We ran DFT (r2SCAN) on Ba6Mg11F34 (No. 2) and found that its net moment per formula unit is 0.00 μB.
When Tm3Ru2Ga9 (No. 71) is calculated with DFT (r2SCAN) (remark: 4f moments left out), the net magnetic moment is 0.00 μB/formula unit.
When Nd2Zr3N3 (No. 129) is calculated with DFT (r2SCAN) (remark: 4f moments left out), the magnetic moment is 0.00 μB/formula unit.
We ran DFT (r2SCAN) on Y2UOs2 (P4/mbm) and found that its magnetic moment is 0.00 μB/formula unit.
When BaCuGe (No. 194) is calculated with DFT (r2SCAN), the total magnetization per formula unit is 0.00 Bohr magnetons.
When MnF3 (No. 221) is calculated with MS1, the total magnetic moment per formula unit is 4.0 μB.
We ran hybrid DFT (HSE06) on Li2MnBr2Cl2 (No. 25) (remark: another spin order may be lower) and found that its total magnetic moment is 5.00 μB per formula unit.
We ran r2SCAN+D4 on BiCl3 (No. 182) and found that its net magnetic moment is 0.00 μB/formula unit.
When FeAl3Si2 (Pbcn) is calculated with DFT (r2SCAN), the net moment is 0.00 μB/formula unit.
We ran DFT-PBEsol on Zr9S2 (No. 14) and found that its net magnetic moment is 0.00 μB/formula unit.
When Pd2HgTl (No. 225) is calculated with DFT-PBEsol, the magnetic moment is 0.00 μB per formula unit.
We ran DFT (r2SCAN) on BaSrOsRhO6 (No. 146) (remark: another spin order may be lower) and found that its total magnetic moment is 2.98 μB per formula unit.
We ran rSCAN on IrMnO4 (No. 65) (remark: not the ground state; doubtful) and found that its magnetic moment is 2.11 μB per formula unit.
We ran optB86b-vdW on monoclinic GeAs (No. 12) and found that its magnetic moment is 0.00 μB/formula unit.
When EuF2 (Fm-3m) is calculated with vdW-DF2, the total magnetic moment per formula unit is 6.98 μB.
We ran DFT (r2SCAN) on Hf2Co2In (No. 127) and found that its total magnetic moment is 0.00 μB/formula unit.
We ran DFT (r2SCAN) on ScNbNi2Ge2 (R3m) and found that its net magnetic moment is 0.00 μB/formula unit.
We ran r2SCAN+rVV10 on Au2VSb (No. 12) (remark: the magnetic order is undecided) and found that its magnetic moment per formula unit is 0.00 μB.
We ran DFT (r2SCAN) on Cs2IrBr5 (No. 123) and found that its total magnetic moment is 0.44 μB per formula unit.
When NiNbVO6 (No. 1) is calculated with DFT-PBEsol (remark: another spin order may be lower), the magnetic moment is 2.00 μB per formula unit.
When VPt3 (No. 194) is calculated with hybrid DFT (HSE06) (remark: other calculations of this phase find no net moment), the total spin moment per formula unit is 1.08 μB.
We ran WC on RuFeZn4 (Pmmm) (remark: another spin order may be lower) and found that its magnetic moment is 1.95 μB per formula unit.
When MoGeO4 (No. 109) is calculated with DFT (LDA), the total magnetic moment per formula unit is 1.15 μB.
When AgTe2Br (P21/c) is calculated with r2SCAN+rVV10, the total magnetic moment is 0.00 μB/formula unit.
We ran DFT-PBEsol on Zr5TiO2 (No. 25) and found that its magnetic moment is 0.00 μB per formula unit.
When Nb2FeMn (No. 225) is calculated with HSEsol (remark: other calculations of this phase find no net moment), the total spin moment is 2.70 μB per formula unit.
When FeCrO2F2 (Pmm2) is calculated with r2SCAN+U+rVV10, the total magnetic moment per formula unit is 0.00 μB.
When Co8BC3 (No. 12) is calculated with DFT-PBEsol (remark: doubtful: it relaxed to a cell whose proportions differ from the given one's by over 8%; another spin order may be lower), the magnetic moment is 0.67 μB per formula unit.
When ErBO3 (No. 15) is calculated with DFT (r2SCAN) (remark: 4f moments left out), the total spin moment is 0.00 μB per formula unit.
When K2MgFeF6 (Immm) is calculated with r2SCAN+U (remark: the magnetic order is undecided), the magnetic moment per formula unit is 0.00 μB.
When Mn3InC (Pm-3m) is calculated with DFT (r2SCAN) (remark: other calculations of this phase find no net moment), the total magnetic moment is 8.77 μB/formula unit.
When Al2WN4 (No. 148) is calculated with DFT (r2SCAN), the total spin moment per formula unit is 0.00 μB.